Q: What does PET-OMat-S (machine-learned potential) give for TiNi$_6$Pb [P4/mmm, no. 123]?
A: The mean atomic volume is 13 Å³/atom.

Task: estimate the r²SCAN result for Mn6GaAl [P4/mmm].
Answer: Bader volume averaged over Mn sites 14.1 Å3, Bader volume averaged over Ga sites 16.6 Å3 and Bader volume averaged over Al sites 12.0 Å3

Q: What does PET-OMat-S (machine-learned potential) give for La$_8$AgAuAl$_2$ [I4/mmm, no. 139]?
A: The formation energy per atom is -0.3 eV atom⁻¹.

Q: What does AM05 give for Si3C [Pmn21] (-1.5% biaxial strain in the (100) plane)?
A: The electronic DOS in a window of about ±0.2 eV centered on the Fermi energy is 0.082 states/eV per atom, the strain energy E$_s$ is 6.261 meV per atom and the average of the two in-plane principal stresses (tension taken as positive) is -4.789 GPa.